Computed values

According to r2SCAN, rhombohedral Ba$_2$YbBiO$_6$ (space group R$\bar{3}$, #148) has a unit-cell volume (hexagonal axes) of 467.1 Å³ and a number of formula units Z of 3.
At the r2SCAN level, rhombohedral Sc$_2$Mo$_3$Ni (space group R$\bar{3}$m, #166) shows a unit-cell volume (hexagonal axes) of 305.5 Å³ and a number of atoms in the cell of 18.
According to PET-OMat-S (machine-learned potential), Ti3Pd3GeSi2 (space group P-62m) has a unit-cell volume of 138.3 Å³ and a number of formula units Z of 1.
At the r2SCAN level, tetragonal LaRhCuSi$_2$ (space group I$\bar{4}$m2, #119) shows a unit-cell volume (Z = 2) of 173.8 Å³.
According to PBEsol, rhombohedral CdZn$_4$S$_5$ (space group R3m, #160) has a unit-cell volume (hexagonal axes) of 606.8 Å³ and a number of formula units Z of 3.
At the PBE+U level, NaCoBiO4 (space group P4322) shows a unit-cell volume (28 atoms) of 377.7 Å³ and a volume per atom of 13.49 Å³.
According to r2SCAN, orthorhombic Ta$_3$MnIr$_4$ (space group Cmmm, #65) has a unit-cell volume of 246.6 Å³ and a number of atoms in the cell of 16.
According to MACE-MPA-0 (machine-learned potential), monoclinic Sc$_6$Hf$_3$TiN$_8$ (space group Cm, #8) has a unit-cell volume (36 atoms) of 459.2 Å³.
According to r2SCAN, Ti2AlC (space group R-3m) has a unit-cell volume (hexagonal axes) of 167.1 Å³, a number of formula units Z of 3 and a volume per atom of 13.92 Å³.
At the BEEF-vdW level, tetragonal Fe$_6$SnGe (space group P4/mmm, #123) shows a unit-cell volume of 105.0 Å³, a number of formula units Z of 1 and a volume per atom of 13.13 Å³.
According to r²SCAN+U+rVV10, monoclinic LiCo$_2$O$_4$ (space group P2/m, #10) has a unit-cell volume (7 atoms) of 63.77 Å³ and a volume per atom of 9.110 Å³.
At the PBE level, trigonal ordered Sn$_{0.5}$Si$_{0.5}$O$_2$ (space group P$\bar{3}$m1, #164) shows a unit-cell volume (12 atoms) of 268.1 Å³ and a volume per atom of 22.34 Å³.
At the PET-OMat-S (machine-learned potential) level, tetragonal TaV$_2$N$_3$ (space group I4/mmm, #139) shows a unit-cell volume (12 atoms) of 115.9 Å³.
At the PBEsol level, rhombohedral BaLi$_4$Sb$_2$ (space group R$\bar{3}$m, #166) shows a unit-cell volume (hexagonal axes) of 503.2 Å³ and a number of atoms in the cell of 21.
At the PBEsol level, cubic Ba$_3$ZnO (space group Pm$\bar{3}$m, #221) shows a unit-cell volume of 154.8 Å³ and a number of atoms in the cell of 5.
At the PBE+D3(BJ) level, trigonal Re$_2$S$_3$Se (space group P3m1, #156) shows a unit-cell volume of 103.7 Å³, a number of formula units Z of 1 and a volume per atom of 17.29 Å³.
At the PET-OMAD-S (machine-learned potential) level, Li3SbS3 (space group R3c) shows a unit-cell volume (hexagonal axes, Z = 6) of 803.0 Å³.
At the r2SCAN level, trigonal LiTi$_{17}$Ta$_3$C$_{14}$O$_{10}$ (space group P$\bar{3}$m1, #164) shows a unit-cell volume of 479.2 Å³, a number of atoms in the cell of 45 and a volume per atom of 10.65 Å³.
According to r2SCAN, trigonal Sc$_6$F (space group P$\bar{3}$1m, #162) has a unit-cell volume (Z = 1) of 150.7 Å³.
At the r²SCANh level, hexagonal MoSi$_2$ (molybdenum disilicide) (space group P6$_2$22, #180) shows a unit-cell volume (18 atoms) of 237.8 Å³.
According to PBEsol, tetragonal MnSiAl (space group P4$_2$/mmc, #131) has a unit-cell volume of 84.98 Å³, a number of formula units Z of 2 and a volume per atom of 14.16 Å³.
At the AM05 level, trigonal RuCu$_3$Al$_6$ (space group P3m1, #156) shows a unit-cell volume (10 atoms) of 147.7 Å³ and a volume per atom of 14.77 Å³.
At the PBE level, tetragonal NbZrSi$_2$O$_8$ (space group I$\bar{4}$m2, #119) shows a unit-cell volume (24 atoms) of 264.8 Å³ and a volume per atom of 11.03 Å³.
At the HSE06+D3 level, monoclinic Cd$_4$IBr$_7$ (space group Pm, #6) shows a unit-cell volume of 372.1 Å³ and a number of formula units Z of 1.